Calculated properties

1. thallium magnesium plutonium oxide (TlMgPuO6) (P4_2nm): r²SCAN net magnetic moment 0.00 μB/atom